First-principles data

- NaCl·2H2O in P21/c: r²SCAN+rVV10 me* 0.48 m_e
- trigonal BiMgRbCl6 in P312, no. 149: DFT-r2SCAN min. optical phonon freq. at Γ (imag. as negative) 33.00 cm^-1, direction-averaged optical dielectric constant 2.783, directionally averaged long-wavelength refractive index 1.668, birefringence (ne − no) -0.138
- rhombohedral ZnAu6Ba in R-3m, no. 166: DFT-r2SCAN closest Au–Zn contact distance 2.54 Å, closest Ba–Au contact distance 3.39 Å
- Sr2AsCl in R-3m: DFT (LDA) min. optical phonon freq. at Γ (imag. as negative) 104.2 cm^-1